Calculated properties

Calculations on tetragonal BaYPt₂ (P4/mmm, no. 123) with DFT (r2SCAN) yield a mean interband ε2 from 800 to 2500 nm of 10. With DFT (r2SCAN), we obtain for tetragonal TmCuSb₂ (P4/nmm, no. 129) a mean interband ε2 from 800 to 2500 nm of 17. With DFT (r2SCAN), we obtain for NiRhGa2 (P4/mmm) a mean interband ε2 from 800 to 2500 nm of 16. Calculations on monoclinic Sr₂Rh₂Ga (C2/c, no. 15) with DFT (r2SCAN) yield a mean interband ε2 from 800 to 2500 nm of 26.